First-principles data

formula  space group  functional  unit cell volume [Å³]  number of atoms in the cell
Pr4Sc3Rh5O18  P21  r²SCAN  711.0  60